Computed values

At the DFT-r2SCAN level, BaSnTeO6 (space group P312) (remark: signs depend on the cell's orientation) shows a r41^ion of 0.20 pm/V and a r22^ion of 0.25 pm/V.
At the DFT-r2SCAN level, Y3Bi5O12 (space group I-43m, #217) (remark: signs depend on the cell's orientation) shows a r41^ion of -1.32 pm/V.
At the DFT-r2SCAN level, GaIrS (space group Pmn21, #31) (remark: signs depend on the cell's orientation) shows a r33^ion of 0.58 pm/V, a r51^ion of 1.26 pm/V, a r13^ion of 0.33 pm/V, a r23^ion of 0.87 pm/V and a r42^ion of 0.57 pm/V.
At the DFT-r2SCAN level, InGeNbO6 (space group P42nm, #102) (remark: signs depend on the cell's orientation) shows a r33^ion of 4.27 pm/V, a r51^ion of -0.63 pm/V and a r13^ion of 0.41 pm/V.
At the DFT-r2SCAN level, SrAl2As2O7 (space group R32) (remark: signs depend on the cell's orientation) shows a r11^ion of -0.34 pm/V and a r41^ion of -0.10 pm/V.
According to DFT-r2SCAN, Al2GeSe (space group I-42d, #122) (remark: signs depend on the cell's orientation) has a r63^ion of 0.00 pm/V and a r41^ion of -0.24 pm/V.
At the DFT-r2SCAN level, MgZn2WO6 (space group R3, #146) (remark: signs depend on the cell's orientation) shows a r33^ion of -13.9 pm/V, a r51^ion of -2.70 pm/V, a r13^ion of -2.23 pm/V, a r41^ion of -0.79 pm/V, a r22^ion of 0.95 pm/V and a r11^ion of 0.02 pm/V.
At the r2SCAN and r2SCAN+rVV10 level, AgAlSnTe4 (space group I-4, #82) (remark: signs depend on the cell's orientation) shows a r41^ion of -2.37 pm/V, a r63^ion of -1.20 pm/V, a r51^ion of 1.50 pm/V and a r13^ion of 0.41 pm/V.
According to DFT-r2SCAN, Sr2Zn2O2TeSe (space group P3m1) (remark: signs depend on the cell's orientation) has a r33^ion of -1.50 pm/V, a r51^ion of -0.65 pm/V, a r13^ion of -0.38 pm/V and a r22^ion of 0.14 pm/V.
According to DFT-r2SCAN, CaBi2PdO6 (space group R3, #146) (remark: signs depend on the cell's orientation) has a r51^ion of -10.6 pm/V, a r11^ion of -7.37 pm/V, a r13^ion of -7.97 pm/V, a r41^ion of -6.79 pm/V, a r33^ion of -5.02 pm/V and a r22^ion of -6.14 pm/V.
At the r2SCAN and r2SCAN+rVV10 level, Hg3Se2Cl2 (space group I213, #199) (remark: signs depend on the cell's orientation) shows a r41^ion of 2.24 pm/V.
According to r2SCAN and r2SCAN+rVV10, BaAu2SiSe3S (space group P1) (remark: signs depend on the cell's orientation) has a r21^ion of -5.72 pm/V, a r31^ion of 4.84 pm/V, a r62^ion of -0.60 pm/V, a r53^ion of 0.28 pm/V, a r12^ion of -0.41 pm/V and a r22^ion of -0.77 pm/V.
According to r2SCAN and r2SCAN+rVV10, InTe (space group P-6m2, #187) (remark: signs depend on the cell's orientation) has a r22^ion of 0.32 pm/V.
According to r2SCAN and r2SCAN+rVV10, Zr(H2PO4)(PO4)·2H2O (space group P21, #4) (remark: signs depend on the cell's orientation) has a r43^ion of 1.03 pm/V, a r22^ion of -0.75 pm/V, a r52^ion of -0.51 pm/V, a r32^ion of 0.36 pm/V, a r12^ion of 0.22 pm/V and a r61^ion of 0.16 pm/V.
At the r2SCAN and r2SCAN+rVV10 level, BaZnOTe (space group P63mc, #186) (remark: signs depend on the cell's orientation) shows a r33^ion of 1.64 pm/V, a r51^ion of 0.49 pm/V and a r13^ion of 0.25 pm/V.
According to DFT-r2SCAN, HfZrO4 (space group I41md, #109) (remark: signs depend on the cell's orientation) has a r13^ion of -0.03 pm/V, a r51^ion of 0.00 pm/V and a r33^ion of 0.01 pm/V.
At the DFT-r2SCAN level, SrAg2SnS4 (space group I222, #23) (remark: signs depend on the cell's orientation) shows a r52^ion of -2.72 pm/V, a r41^ion of -2.58 pm/V and a r63^ion of -1.78 pm/V.
According to DFT-r2SCAN, BaCa(CO3)2 (space group P321, #150) (remark: signs depend on the cell's orientation) has a r11^ion of 0.21 pm/V and a r41^ion of -0.13 pm/V.
According to r2SCAN and r2SCAN+rVV10, CaAgSb (space group P63mc) (remark: signs depend on the cell's orientation) has a r13^ion of -3.67 pm/V, a r51^ion of -0.85 pm/V and a r33^ion of -1.32 pm/V.
According to r2SCAN and r2SCAN+rVV10, Sn2SeS (space group Pmc21, #26) (remark: signs depend on the cell's orientation) has a r33^ion of -7.03 pm/V, a r23^ion of -2.38 pm/V, a r13^ion of -1.30 pm/V, a r51^ion of -1.14 pm/V and a r42^ion of -0.99 pm/V.
According to DFT-r2SCAN, AgAsO2 (space group C2) (remark: signs depend on the cell's orientation) has a r12^ion of 1.36 pm/V, a r52^ion of -0.38 pm/V, a r43^ion of -0.20 pm/V, a r22^ion of -0.22 pm/V, a r61^ion of 0.89 pm/V and a r63^ion of -0.01 pm/V.
According to DFT-r2SCAN, CuMg2GaS4 (space group I-42m) (remark: signs depend on the cell's orientation) has a r63^ion of 0.90 pm/V and a r41^ion of 0.01 pm/V.